Computed values

r2SCAN run on Be13Sr (Fm-3c), (111) surface plane, a half-occupied layer of Be termination above 3 Be finished: tensile surface stress τ averaged over in-plane directions = 0.4 N/m
r2SCAN run on Al3Co2Fe3 (R3m), (11-20) surface plane, Al3Co2Fe3 termination above Al3Co2Fe3 finished: tensile surface stress τ averaged over in-plane directions = 1.1 N/m
r2SCAN run on α-sodium metathioantimonite, (110) surface plane, Na termination above S finished: tensile surface stress τ averaged over in-plane directions = 0.2 N/m
r2SCAN run on Co2Si-type dinickel germanide, (001) surface plane, Ni termination above Ge finished: tensile surface stress τ averaged over in-plane directions = 4.7 N/m